DFT results

As1 Ru1 V1 (#216) was studied in r2SCAN meta-GGA, where its volume of the unit cell (Z = 4) equals 190.1 Å³.
rock-salt SrSe was studied in r2SCAN meta-GGA, where its volume of the unit cell (8 atoms) equals 247.4 Å³.
Within HSE06 hybrid DFT, Sr2LuTa3O11 (P21/m) is found to have a conventional cell volume of 430.4 Å³ and a number of formula units Z of 2.
Ti3MoCo2Si2Ge (Pm) was studied in r2SCAN meta-GGA, where its volume of the unit cell equals 123.3 Å³ and its number of formula units Z equals 1.
NaSr2O6At (Fm-3m) was studied in HSE06 hybrid DFT, where its unit cell volume equals 570.7 Å³ and its number of atoms in the cell equals 40.
Ag2 Se3 Si1 (#36) was studied in HSE06 hybrid DFT, where its unit cell volume equals 601.7 Å³ and its number of formula units Z equals 4.
LaBiOSe2 (P4/nmm) was studied in vdW-DF3-opt2, where its unit cell volume equals 249.7 Å³ and its number of atoms in the cell equals 10.
Sn3SiO8 (R-3) was studied in r2SCAN meta-GGA, where its unit-cell volume (hexagonal axes) equals 361.0 Å³ and its number of formula units Z equals 3.
Eu5Ge2Bi2 (Cmce) was studied in PBE+U, where its volume of the conventional unit cell equals 1208 Å³ and its number of formula units Z equals 4.
Within DFT (PBEsol), Ga1 Ni6 Ta1 (#123) is found to have a volume of the conventional unit cell of 91.39 Å³ and a number of atoms in the cell of 8.
Ge1 Pt1 Ru3 Si2 Zr2 (#38) was studied in r2SCAN meta-GGA, where its unit cell volume (18 atoms) equals 277.4 Å³.
Within r2SCAN meta-GGA, KCeNi2As2 (P-3m1) is found to have a unit cell volume (6 atoms) of 128.1 Å³.
Within r2SCAN+rVV10, CuAuTe2Se2 (P21/m) is found to have a unit cell volume (Z = 2) of 296.0 Å³ and a volume per atom of 24.67 Å³.
Within r2SCAN meta-GGA, MgPdCu (Pnma) is found to have a unit cell volume (12 atoms) of 173.5 Å³.
Cs3 S4 V1 (#217) was studied in r2SCAN+rVV10, where its unit cell volume (Z = 2) equals 555.8 Å³.
Cs1 In2 Rb1 Sb2 Te2 (#14) was studied in r2SCAN+rVV10, where its unit cell volume equals 1322 Å³ and its number of formula units Z equals 4.
K1 Pb2 Rb3 Sr2 (#6) was studied in r2SCAN meta-GGA, where its unit-cell volume equals 432.2 Å³, its number of formula units Z equals 1 and its volume per atom equals 54.02 Å³.
Zr3Pd4In2 (P-3m1) was studied in r2SCAN meta-GGA, where its unit-cell volume (9 atoms) equals 165.2 Å³ and its volume per atom equals 18.35 Å³.
Cd3 Mg1 Se3 Te1 (#38) was studied in PET-OMat-S (machine-learned potential), where its volume of the conventional unit cell equals 491.3 Å³ and its number of formula units Z equals 2.
B1 Ca3 N3 (#123) was studied in SevenNet-l3i5 (machine-learned potential), where its volume of the unit cell (Z = 1) equals 104.3 Å³ and its volume per atom equals 14.89 Å³.
Within r2SCAN meta-GGA, Ir1 Pt4 (#166) is found to have a unit-cell volume (hexagonal axes, 15 atoms) of 226.1 Å³.
Within DFT (PBEsol), In5Sn (C2/m) is found to have a unit cell volume of 309.2 Å³ and a number of atoms in the cell of 12.
Within HSE12s, As1 Ga1 In3 N2 Sb1 (#8) is found to have a volume of the unit cell (Z = 2) of 332.0 Å³ and a volume per atom of 20.75 Å³.
Within r2SCAN meta-GGA, Cu1 In1 Ni2 (#59) is found to have a volume of the conventional unit cell (8 atoms) of 103.4 Å³ and a volume per atom of 12.92 Å³.